First-principles data

When cubic Cd2Sb2O7 (cadmium pyroantimonate) [Fd-3m, #227] is calculated with QSGW, the minimum direct band gap (QSGW) is 3.90 eV.